r2SCAN+rVV10 predicts that tetragonal Ni₂B(110) on a hexagonal Ru(0001) substrate, lattice match 2 has an ideal work of separation (W_sep) of 4.55 J m-2, a shortest interatomic distance across the interface of 2.34 Å and a work function of the film minus that of the substrate of -0.345 eV.

r2SCAN+rVV10 gives fcc Al(100) on an α-CdP₂(100) substrate (remark: this method failed a lab check: work of separation) an ideal work of separation (W_sep) of 0.873 J m-2.

r2SCAN+rVV10 gives cubic RbHgF₃(110) on a cubic RbCaF₃(110) substrate, lattice match 2 an ideal work of separation (W_sep) of 1.08 J m-2, a shortest interatomic distance across the interface of 2.22 Å and an interface dipole barrier of 0.204 eV.

r2SCAN+rVV10 gives monoclinic CoGe(100) on a tetragonal TaO₂(100) substrate an ideal work of separation (W_sep) of 1.70 J m-2, a shortest interatomic distance across the interface of 1.94 Å and a work function of the film minus that of the substrate of 0.05 eV.